When VPdAu (Pmmm, no. 47) (uniaxial strain ∥ [001]: +1%) is calculated with PBEsol, the cell volume per atom is 15 Å3/atom.
When Ti5MnPt6 (Immm, no. 71) is calculated with r²SCAN, the saturation magnetisation μ_0M_s is 0.035 T and the spin polarisation at the Fermi level is -50 %.
When La3ZnIn2 (P4/mmm) is calculated with PET-MAD-S 1.6 (machine-learned potential), the shear modulus (VRH average) is 13.43 GPa, the polycrystalline Young's modulus (Hill) is 36.37 GPa, the single-crystal elastic constant C11 is 50.02 GPa, the single-crystal elastic constant C12 is 30.81 GPa, the single-crystal elastic constant C13 is 45.14 GPa and the single-crystal elastic constant C33 is 59.84 GPa.
When CoO(OH) (Pmn2_1, no. 31) is calculated with HSE06, the calculated smallest direct band-gap energy Eg,dir is 3.84 eV.
We ran WC on BaPd2P4 (I4/mmm) and found that its ΔEf is -0.7 eV atom⁻¹.
We ran PBEsol on TiIrO4 (Pmmm) and found that its cell volume per atom is 10 Å3/atom.
When Al3O (P6_322, no. 182) is calculated with r²SCAN, the ΔEf is -0.6 eV atom⁻¹.
We ran r²SCAN on SrTiB4 (P6/mmm, no. 191) and found that its ΔEf is -0.5 eV atom⁻¹.
When Ni2Si(001) on top of SrHg(111) is calculated with r2SCAN+rVV10, the work of separation W_sep is 2.24 J m-2, the shortest nearest-neighbor distance across the interface is 2.52 Å and the ΔΦ (Ni2Si relative to SrHg) is 1.71 eV.
When Ce2Ni2Sn (Immm, no. 71) is calculated with r²SCAN, the DOS at EF is 1.20 per eV per atom.
We ran r²SCAN on PtAu2Zn3 (P4/mmm) and found that its cell volume per atom is 15 Å3/atom.
We ran r²SCAN on SrZr(BO3)2 (R-3, no. 148) (at T = 600 K) and found that its median mean free path Λ of thermal energy carriers is 6.6 nm, its thermal-conductivity-weighted median phonon group velocity is 3.0 km/s and its median phonon lifetime (heat-carrying modes) is 2.1 ps.